Computed values

With r²SCAN, we obtain for YB (space group R-3m) a phonon-limited resistivity at 300 K along the most conductive direction (r2SCAN) of 37.87 uOhm cm, a ρ_max/ρ_min over crystal directions in r2SCAN of 1.54, a ρ_ph(77 K) from Ziman's formula with r2SCAN of 5.58 uOhm cm, a phonon-limited (1/ρ)(dρ/dT) at T = 300 K from r2SCAN of 0.398 % per K, an electron transport lifetime τ_tr at 300 K (Drude model, r2SCAN) of 6.6 fs and a Drude plasma frequency calculated with r2SCAN of 4.16 eV.